Computed values

When W4O11Cl2 [P6mm, #183] is calculated with r2SCAN, the cell volume is 931.8 Å³ and the number of atoms in the cell is 51.
We ran r2SCAN on Mg3Ca2Ba [P4/mmm, #123] and found that its unit-cell volume is 207.7 Å³, its number of formula units Z is 1 and its volume per atom is 34.62 Å³.
We ran PBE on body-centered cubic aluminum and found that its volume of the unit cell is 33.76 Å³, its number of atoms in the cell is 2 and its volume per atom is 16.88 Å³.
We ran PBEsol on HgB2CSn [Pmn21] and found that its conventional cell volume is 155.7 Å³ and its number of formula units Z is 2.
When ScLuCaO4 [Pnma, #62] is calculated with PBE0, the conventional cell volume (28 atoms) is 347.2 Å³.
We ran non-SCC DFTB (tight binding) on silicon carbide (SiC) [P6_3/mmc, #194] and found that its unit cell volume (4 atoms) is 46.02 Å³ and its volume per atom is 11.51 Å³.
We ran OFR2 on BaAuNaSe2 [P2/c, #13] and found that its unit cell volume (10 atoms) is 288.0 Å³.
We ran r2SCAN on Al6Ga4Mg3Sr4Li3N15 [P1, #1] and found that its volume of the unit cell (Z = 1) is 433.3 Å³.
We ran optB86b-vdW on tin sesquioxide (Sn2O3) [R-3, #148] and found that its cell volume V (hexagonal axes) is 513.9 Å³ and its number of atoms in the cell is 30.
We ran PBE on Al3Ni2Er [P6/mmm, #191] and found that its volume of the unit cell is 282.8 Å³ and its number of formula units Z is 3.
When InYS3 [Cmc2_1, #36] is calculated with rVV10, the unit cell volume (Z = 4) is 526.6 Å³.
We ran PET-OMAD-S (machine-learned potential) on Zr2N2Te [Cmcm] and found that its unit-cell volume is 326.7 Å³, its number of formula units Z is 4 and its volume per atom is 16.33 Å³.
We ran r2SCAN on LiMgAlP2 [P-4m2] and found that its volume of the unit cell is 94.10 Å³, its number of atoms in the cell is 5 and its volume per atom is 18.82 Å³.
When SnAl2ZnN4 [Cm, #8] is calculated with PET-OMat-S (machine-learned potential), the conventional cell volume is 389.5 Å³, the number of formula units Z is 4 and the volume per atom is 12.17 Å³.
When CuPt-type Ga2AsSb is calculated with PBE, the cell volume (hexagonal axes) is 322.5 Å³ and the number of formula units Z is 3.
We ran HSEsol on Pt2Nb5 [I4/mmm, #139] and found that its conventional cell volume is 235.3 Å³ and its number of atoms in the cell is 14.
We ran LDA on SnPb3MgS5 [R3m, #160] and found that its unit cell volume (hexagonal axes, Z = 3) is 685.6 Å³.
We ran MACE-MPA-0 (machine-learned potential) on PdNiP [P4/nmm] and found that its conventional cell volume (6 atoms) is 77.29 Å³.
When Ga2S2Te [I41md] is calculated with SevenNet-0 (machine-learned potential), the volume of the unit cell is 542.3 Å³ and the number of atoms in the cell is 20.
When In3AlN4 [P-43m, #215] is calculated with HISS, the cell volume V is 110.0 Å³ and the number of formula units Z is 1.
We ran r2SCAN on Co2FeMn [P4/mmm, #123] and found that its unit cell volume (4 atoms) is 46.16 Å³ and its volume per atom is 11.54 Å³.
When ZnAu5Ag4 [P2/m, #10] is calculated with PET-OMat-S (machine-learned potential), the volume of the conventional unit cell (10 atoms) is 175.4 Å³ and the volume per atom is 17.54 Å³.
We ran r2SCAN on K2ScTcO6 [Fm-3m] and found that its volume of the unit cell (40 atoms) is 506.4 Å³.
When Ga3Co2NaO8 [Pmna, #53] is calculated with PBE+U, the cell volume V (28 atoms) is 301.0 Å³.
When TlNa3Br4 [Pm-3m, #221] is calculated with r2SCAN+rVV10, the unit cell volume is 236.2 Å³ and the number of atoms in the cell is 8.
When Be2Zn2TeS3 [Cm] is calculated with PBEsol, the unit cell volume is 294.5 Å³ and the number of formula units Z is 2.
When SrB2O3F2 [P321, #150] is calculated with r2SCAN, the conventional cell volume (Z = 1) is 77.44 Å³ and the volume per atom is 9.680 Å³.
When L12 scandium trialuminide is calculated with r2SCAN, the cell volume is 68.08 Å³ and the number of atoms in the cell is 4.
We ran PET-OMAD-S (machine-learned potential) on InKTe2 [I4/mcm, #140] and found that its volume of the conventional unit cell (Z = 4) is 532.4 Å³.
When ZnW2O4 [Fd-3m, #227] is calculated with r2SCAN, the conventional cell volume (Z = 8) is 619.2 Å³.
When SnBaSO6 [F-43m, #216] is calculated with MACE-MPA-0 (machine-learned potential), the cell volume V (36 atoms) is 463.9 Å³.
When Al3CuTa4 [P3m1, #156] is calculated with HSE06, the conventional cell volume is 134.5 Å³ and the number of formula units Z is 1.